crystal & space group & case & method & result \\
\hline
LaNi2Sn2 & P4/nmm & - & r²SCAN & wavelength of the reflectance dip 410 nm; reflectance at the dip minimum 35 % \\
CaCeO$_{2}$Te & I4mm, tetragonal & - & r2SCAN shifted to the HSE06 gap & index of refraction at 589 nm for light polarized perpendicular to the c-axis 2.16; refractive index along the c axis at 589 nm 3.07 \\
clinosafflorite (CoAs$_{2}$) & - & uniaxial [010] strain of +1% & r²SCAN & total energy per atom referenced to zero strain 1.519 meV/atom; uniaxial normal stress (compression negative) 3.157 GPa \\
4H-Ge & P63/mmc & +4.5% shear strain between [11-20] and [1-100] & r2SCANh & theoretical E$_{g}$ (direct) 0.464 eV \\
Th$_{3}$Al$_{2}$ & P4/mbm, tetragonal & - & r²SCAN & Bader volume averaged over Th sites 29.7 Å^3; Bader volume averaged over Al sites 24.2 Å^3 \\
ZrFe$_{4}$Ge$_{2}$ & Pnnm, orthorhombic & - & r²SCAN & germanium 4p occupation number per atom 3.4; E$_{F}$-referenced center of mass of the occupied Ge 4p partial DOS -3.87 eV \\
LiLaGe & P$\bar{6}$2m, hexagonal & - & r²SCAN & ΔH$_{f}$ -0.78 eV per atom \\
KNaOsCl$_{6}$ & P312, trigonal & - & r2SCAN+rVV10 & energy above the hull (EAH) 59 meV/atom; cohesive energy 3.41 eV per atom; mass per unit volume 3.09 g/cm3; SOC-corrected formation energy -1.364 eV per atom \\